Q: What does r2SCAN meta-GGA give for PbGe2O6 [No. 162]?
A: The formation energy with respect to competing phases is 5 meV per atom.